Computed values

At the BEEF-vdW level, Co1 Fe1 Nb1 Si1 in F-43m (remark: another spin order may be lower) shows a total magnetic moment per formula unit of 1.99 μB.
At the r2SCAN level, C6 Cr2 Te4 Zr1 in P-3m1 (remark: the magnetic order is undecided) shows a total magnetic moment per formula unit of 6.20 μB.
At the r²SCAN+rVV10 level, Br7 Cs1 Cu4 Pb1 in F-43m shows a total spin moment of 0.00 μB/formula unit.
According to r²SCAN+rVV10, Cu1 N2 V1 in I-42d has a total spin moment of 0.00 μB per formula unit.
According to PBEsol, Co2 Ni1 Ru3 in P3m1 (remark: another spin order may be lower) has a total magnetic moment per formula unit of 3.65 μB.
According to r²SCANh, Ba1 O3 Zn2 in Cmc21 has a net moment of 0.00 μB per formula unit.
At the r2SCAN level, Na2 P3 Pd3 in Immm shows a magnetic moment per formula unit of 0.00 μB.
At the r²SCAN+rVV10 level, GaGeAsSe in R3m shows a magnetic moment of 0.00 μB per formula unit.
At the r2SCAN level, Li1 Sb1 Sn1 in P4/nmm shows a net moment of 0.00 μB/formula unit.
At the r²SCAN+rVV10 level, Pb2PdMo2Se4 in P-3m1 shows a total spin moment of 0.00 μB/formula unit.
At the r²SCAN+rVV10 level, As1 Ta1 in I41md shows a net moment of 0.00 μB per formula unit.
According to r²SCAN+rVV10, La7In3 in Immm has a net moment per formula unit of 0.00 μB.